1. NiCo3Al4 in Cmmm, orthorhombic: DFT (PBEsol) volume of the conventional unit cell (Z = 2) 182.1 Å³
2. SrZrO3 in Imma, orthorhombic: rev-vdW-DF2 volume of the conventional unit cell (Z = 4) 283.2 Å³
3. TaNb2Mo8 in C2/m: MACE-MPA-0 (machine-learned potential) volume of the conventional unit cell (22 atoms) 359.7 Å³
4. W4Mo in I4/m: PET-OMAD-S (machine-learned potential) volume of the conventional unit cell 156.3 Å³, number of formula units Z 2, volume per atom 15.63 Å³